{"compound": "KNaCa₂F₂Br₄", "space_group": "Amm2", "method": "HSE06+BSE", "exciton binding energy (lowest direct state) [eV]": 0.873, "photon energy of the first optically allowed exciton resonance [eV]": 4.903, "refractive index at λ = 589 nm from the Bethe–Salpeter equation": 1.808}
{"compound": "SrHfP₂O₈", "space_group": "P3̄m1", "method": "HSE06+BSE", "exciton binding energy (lowest direct state) [eV]": 1.081, "photon energy of the first optically allowed exciton resonance [eV]": 5.339, "refractive index at λ = 589 nm from the Bethe–Salpeter equation": 1.722}